Sr5OSe4 (I4) by r2SCAN+rVV10 -> elastic stiffness C11 103 GPa, elastic stiffness C12 27.7 GPa, elastic stiffness C13 16.9 GPa, elastic stiffness C33 96.9 GPa, elastic stiffness C44 23.5 GPa, elastic stiffness C66 34.1 GPa
ZrRh4Zn3 (P4/mmm) by DFT (r2SCAN) -> elastic stiffness C11 303 GPa, elastic stiffness C12 114 GPa, elastic stiffness C13 156 GPa, elastic stiffness C33 271 GPa, elastic stiffness C44 96.6 GPa, elastic stiffness C66 63.9 GPa
Al₅Ba₆N (R3̄c) by DFT (r2SCAN) -> elastic stiffness C11 49.9 GPa, elastic stiffness C12 19.2 GPa, elastic stiffness C13 16.2 GPa, elastic stiffness C33 53.5 GPa, elastic stiffness C44 18.1 GPa, elastic stiffness C14 3.5 GPa
Ga₅Au₂Mg₄ (P2/m) by DFT (r2SCAN) -> elastic stiffness C46 0.4 GPa
YMnW2O8 (P1) by r2SCAN+U -> elastic stiffness C44 45.1 GPa, elastic stiffness C55 41.2 GPa, elastic stiffness C66 50.3 GPa, elastic stiffness C14 12.0 GPa, elastic stiffness C15 -9.9 GPa, elastic stiffness C16 -20.3 GPa
BaSb₂F₁₂ (P1̄) by r2SCAN+rVV10 -> elastic stiffness C11 55.5 GPa, elastic stiffness C12 15.2 GPa, elastic stiffness C13 15.4 GPa, elastic stiffness C22 53.4 GPa, elastic stiffness C23 17.8 GPa, elastic stiffness C33 45.3 GPa
CaB₂O₄-I by DFT (r2SCAN) -> elastic stiffness C44 17.1 GPa, elastic stiffness C55 28.1 GPa, elastic stiffness C66 72.2 GPa
Zn₂Au₄ZrY (P4/mmm) by DFT (r2SCAN) -> elastic stiffness C11 153 GPa, elastic stiffness C12 97.3 GPa, elastic stiffness C13 110 GPa, elastic stiffness C33 140 GPa, elastic stiffness C44 1.9 GPa, elastic stiffness C66 9.0 GPa
PtCoNd₂O₆ (P2₁/c) by r2SCAN+U -> elastic stiffness C44 82.9 GPa, elastic stiffness C55 55.0 GPa, elastic stiffness C66 63.1 GPa, elastic stiffness C15 -9.0 GPa, elastic stiffness C25 -3.5 GPa, elastic stiffness C35 10.0 GPa
BaYAuTeSe2 (Cmcm) by r2SCAN+rVV10 (remark: elastically unstable) -> elastic stiffness C11 105 GPa, elastic stiffness C12 36.2 GPa, elastic stiffness C13 15.9 GPa, elastic stiffness C22 63.3 GPa, elastic stiffness C23 22.5 GPa, elastic stiffness C33 81.7 GPa
MgCo₅P₈O₂₈ (P1̄) by r2SCAN+U -> elastic stiffness C24 -21.5 GPa, elastic stiffness C25 -5.7 GPa, elastic stiffness C26 10.9 GPa, elastic stiffness C34 -12.2 GPa, elastic stiffness C35 6.8 GPa, elastic stiffness C36 3.6 GPa
C₁₃H₅Cl₄N₂S (P1̄) by r2SCAN+rVV10 -> elastic stiffness C44 7.7 GPa, elastic stiffness C55 3.0 GPa, elastic stiffness C66 1.7 GPa, elastic stiffness C14 0.0 GPa, elastic stiffness C15 0.1 GPa, elastic stiffness C16 0.6 GPa
PtGe₂ (P2₁/c) by DFT (r2SCAN) -> elastic stiffness C11 171 GPa, elastic stiffness C12 120 GPa, elastic stiffness C13 78.4 GPa, elastic stiffness C22 194 GPa, elastic stiffness C23 104 GPa, elastic stiffness C33 168 GPa
Zn₃Au₄Cu₂ (C2/m) by DFT (r2SCAN) -> elastic stiffness C46 1.1 GPa
half-Heusler SnCoV (F4̄3m) by DFT (r2SCAN) -> elastic stiffness C11 285 GPa, elastic stiffness C12 102 GPa, elastic stiffness C44 49.5 GPa
GaPt₂Sr₂ (C2/c) by DFT (r2SCAN) -> elastic stiffness C44 30.2 GPa, elastic stiffness C55 39.3 GPa, elastic stiffness C66 38.4 GPa, elastic stiffness C15 -9.0 GPa, elastic stiffness C25 2.8 GPa, elastic stiffness C35 -9.7 GPa